DFT results

With DFT (r2SCAN), we obtain for tetragonal Cu$_2$Mg$_2$Ca (P4/mmm) a magnetic moment per formula unit of 0.00 μB.
Calculations on cubic Zn$_4$Se$_3$S (P$\bar{4}$3m) with DFT (r2SCAN) yield a magnetic moment per formula unit of 0.00 μB.
With DFT-PBEsol, we obtain for orthorhombic Ni$_6$CoFe (Pmm2) (remark: doubtful; another spin order may be lower) a magnetic moment per formula unit of 8.20 μB.
With DFT (r2SCAN), we obtain for triclinic HgAg$_2$CsF$_8$ (P$\bar{1}$) a magnetic moment per formula unit of 1.00 μB.